DFT results

[vdW-DF2] Ag-Cu compound Ag3Cu7 (space group P4/mmm), (101) surface plane, 11.2 Å film: calculated E_gap = 0.00 eV